Simulation summary

r2SCAN with HSE06 band edges run on beta-RbSmMo2O8, barium-for-rubidium substitution (remark: further charges may be stable) finished: N_unpaired (q = +1) = 0.00, N_unpaired (q = 0) = 1